Calculated properties

| compound | symmetry | functional | remark | result |
|---|---|---|---|---|
| SrHN | Pnma | PET-OMat-S (machine-learned potential) | doubtful: it relaxed to a cell whose proportions differ from the given one's by over 8% | conventional cell volume 176.2 Å³; number of atoms in the cell 12 |
| NbV2Se4Te2 | P-6m2 | rev-vdW-DF2 | - | conventional cell volume 204.0 Å³; number of formula units Z 1 |
| chromatite (calcium chromate) | - | DFT-r2SCAN | - | conventional cell volume 326.9 Å³; number of atoms in the cell 24 |
| Sn2S3Se | P-1 | r²SCAN+D3(BJ) | - | conventional cell volume 289.6 Å³; number of formula units Z 2 |
| BeBr2 | Ibam | optB86b-vdW | - | conventional cell volume 314.9 Å³; number of formula units Z 4 |
| double perovskite Ba2MgWO6 | Fm-3m | DFT-PBE | - | conventional cell volume (Z = 4) 546.4 Å³; volume per atom 13.66 Å³ |
| RuCo | R-3m | MACE-MPA-0 (machine-learned potential) | not the ground state | conventional cell volume (hexagonal axes) 75.52 Å³; number of atoms in the cell 6 |
| PtIrSi2 | P21/m | PW91 | - | conventional cell volume 120.8 Å³; number of atoms in the cell 8 |
| HgTlKF6 | P-6 | DFT-r2SCAN | - | conventional cell volume 119.8 Å³; number of formula units Z 1 |
| AlCo2Ge | P4/mmm | DFT-HSE06 | - | conventional cell volume 46.26 Å³; number of formula units Z 1 |
| InZnMoF6 | P312 | r²SCAN+rVV10 | - | conventional cell volume (9 atoms) 149.9 Å³; volume per atom 16.66 Å³ |
| Mn2CdKO8 | R-3 | DFT-r2SCAN | - | conventional cell volume (hexagonal axes, Z = 3) 511.9 Å³; volume per atom 14.22 Å³ |
| CrTaF6 | Fm-3m | r²SCAN+U | - | conventional cell volume 600.0 Å³; number of atoms in the cell 32 |
| ZnPdRhSr2 | Imm2 | DFT-r2SCAN | - | conventional cell volume 232.1 Å³; number of formula units Z 2 |
| B6P2AsSb3 | P3m1 | HISS+SOC | - | conventional cell volume (12 atoms) 178.1 Å³ |
| Y3Co2Al7 | R-3m | DFT-r2SCAN | - | conventional cell volume (hexagonal axes) 650.9 Å³; number of formula units Z 3 |
| GaInSb2 | P3m1 | revPBE | - | conventional cell volume 135.8 Å³; number of formula units Z 1 |
| Ca3BaSe4 | R-3m | r²SCAN+rVV10 | - | conventional cell volume (hexagonal axes) 675.8 Å³; number of formula units Z 3 |
| Cd2CuInSe4 | Cm | DFT-HSE06 | - | conventional cell volume (Z = 2) 430.9 Å³ |
| VHfS4 | P-4m2 | DFT-PBEsol | - | conventional cell volume 108.0 Å³; number of atoms in the cell 6 |
| MgZnO2 | P4/mmm | SevenNet-0 (machine-learned potential) | - | conventional cell volume 39.71 Å³; number of atoms in the cell 4 |
| InAuO2 | R-3m | vdW-DF-cx | - | conventional cell volume (hexagonal axes) 176.6 Å³; number of formula units Z 3; volume per atom 14.72 Å³ |
| MoRePAs3 | Cm | DFT-HSE06 | - | conventional cell volume 189.8 Å³; number of atoms in the cell 12 |
| AlPt3 | Fm-3m | EAM (force field) | - | conventional cell volume (Z = 4) 248.8 Å³ |